[r2SCAN] monoclinic CsGa4O4H3F8 (Pm, no. 6): unit cell volume (60 atoms) = 682.8 Å³
[r2SCAN] tetragonal NiMnLiSi (P4/nmm, no. 129): unit cell volume (Z = 2) = 93.20 Å³
[r2SCAN] ZrHfO4 (I-4m2, no. 119): unit cell volume (12 atoms) = 170.2 Å³
[PBEsol] monoclinic TiIn2F6 (C2/m, no. 12): unit cell volume (Z = 2) = 312.8 Å³, volume per atom = 17.38 Å³
[rVV10] monoclinic Zr3S5Se (Cm, no. 8): unit cell volume (18 atoms) = 425.2 Å³
[PET-OMat-S (machine-learned potential)] orthorhombic Ti2MoZrO8 (C222, no. 21): unit cell volume = 309.1 Å³, number of formula units Z = 2
[PBEsol] Cu3TaAs2I2 (Imm2): unit cell volume = 772.1 Å³, number of atoms in the cell = 32, volume per atom = 24.13 Å³
[r2SCAN] Ca2MgSi2O7 (P-421m): unit cell volume = 304.8 Å³, number of atoms in the cell = 24, volume per atom = 12.70 Å³